DFT results

Crystal	Space group	Theory	Result
monoclinic CsSeO₂F	P2₁/m	r²SCAN+rVV10	minimum Se–O interatomic distance 1.64 angstrom; minimum Se–F interatomic distance 1.89 angstrom; minimum Cs–O interatomic distance 3.05 angstrom
NaPuSn2Te4	P2/m	r²SCAN+rVV10	minimum Pu–Te interatomic distance 3.12 angstrom; minimum Sn–Te interatomic distance 3.15 angstrom; minimum Na–Te interatomic distance 3.19 angstrom
monoclinic C₁₀H₁₆CdN₆NiO₂	C2/c	r²SCAN+rVV10	minimum N–H interatomic distance 1.02 angstrom; minimum C–H interatomic distance 1.09 angstrom; minimum C–N interatomic distance 1.16 angstrom; minimum C–O interatomic distance 1.41 angstrom; minimum Ni–C interatomic distance 1.83 angstrom; minimum Cd–N interatomic distance 2.33 angstrom
triclinic EuCuP₂O₇	P-1	r2SCAN	minimum P–O interatomic distance 1.49 angstrom; minimum Cu–O interatomic distance 2.02 angstrom; minimum Eu–O interatomic distance 2.39 angstrom
Tl3Cr2O8	R-3m	r²SCAN+rVV10	minimum Cr–O interatomic distance 1.61 angstrom; minimum Tl–O interatomic distance 2.51 angstrom
Ti6CoNi	I4/mmm	r2SCAN	minimum Ti–Co interatomic distance 2.59 angstrom; minimum Ti–Ni interatomic distance 2.59 angstrom; nearest-neighbour spacing d(Ti–Ti) 2.84 angstrom
cubic CuMn₅Te₈	F-43m	r²SCAN+rVV10	minimum Cu–Te interatomic distance 2.56 angstrom; minimum Mn–Te interatomic distance 2.64 angstrom
perovskite cadmium metastannate	-	r2SCAN	minimum Sn–O interatomic distance 2.06 angstrom; minimum Cd–O interatomic distance 2.25 angstrom
monoclinic MnNi₄Ge	C2/m	r2SCAN	minimum Ni–Ge interatomic distance 2.49 angstrom; minimum Mn–Ni interatomic distance 2.50 angstrom
hexagonal Hf₃Zr₃CuSb₂	P-62m	r2SCAN	minimum Hf–Cu interatomic distance 2.62 angstrom; minimum Hf–Sb interatomic distance 2.98 angstrom; minimum Zr–Sb interatomic distance 2.99 angstrom
rhombohedral CsKPb₂Cl₆	R3	r²SCAN+rVV10	minimum Pb–Cl interatomic distance 2.84 angstrom; minimum K–Cl interatomic distance 3.16 angstrom; minimum Cs–Cl interatomic distance 3.40 angstrom
rhombohedral Tl₂SrInI₆	R3	r²SCAN+rVV10	minimum In–I interatomic distance 3.08 angstrom; minimum Sr–I interatomic distance 3.23 angstrom; minimum Tl–I interatomic distance 3.45 angstrom
monoclinic NH₄NaNi₃(P₂O₇)₂·2H₂O	C2/c	r²SCAN+U	minimum O–H interatomic distance 0.98 angstrom; minimum N–H interatomic distance 1.02 angstrom; minimum P–O interatomic distance 1.51 angstrom; minimum Ni–O interatomic distance 2.04 angstrom; minimum Na–O interatomic distance 2.22 angstrom
body-centered cubic silver orthophosphate	-	r2SCAN	minimum P–O interatomic distance 1.55 angstrom; minimum Ag–O interatomic distance 2.38 angstrom
tetragonal FrHgBr₂Cl	P4/mmm	r²SCAN+rVV10	minimum Hg–Cl interatomic distance 2.67 angstrom; minimum Hg–Br interatomic distance 2.78 angstrom; minimum Fr–Br interatomic distance 3.85 angstrom
tetragonal ScIn₈	I4/mmm	r2SCAN	minimum Sc–In interatomic distance 3.23 angstrom; nearest-neighbour spacing d(In–In) 3.24 angstrom